{"compound": "Hf6AgAs2", "space_group": "P-62m, hexagonal", "method": "DFT (r2SCAN)", "energy above hull [meV/atom]": 134, "cohesive energy [eV/atom]": 5.71, "states at Fermi level [per eV per atom]": 0.63, "unenhanced Sommerfeld coefficient [mJ/(mol K²)]": 13.41, "density [g/cm³]": 12.46, "formation energy with spin-orbit coupling [eV/atom]": -0.513}
{"compound": "Hf2TiInB", "space_group": "P4/mmm, tetragonal", "method": "DFT (r2SCAN)", "energy above hull [meV/atom]": 33, "cohesive energy [eV/atom]": 5.66, "states at Fermi level [per eV per atom]": 0.15, "unenhanced Sommerfeld coefficient [mJ/(mol K²)]": 1.75, "density [g/cm³]": 9.63, "formation energy with spin-orbit coupling [eV/atom]": -0.459}